DFT results

* half-Heusler SnRhTa: SCAN unit-cell volume 229.1 Å³, number of formula units Z 4
* TiZrCa2O6 in P4/mmm: MACE-MPA-0+D3(BJ) (machine-learned potential) unit cell volume 129.3 Å³, number of formula units Z 1
* Rb3K11Se3P4O16 in P1: r2SCAN conventional cell volume 743.7 Å³, number of formula units Z 1
* SnBiLiTe3 in Imm2: r2SCAN+rVV10 cell volume V (12 atoms) 362.6 Å³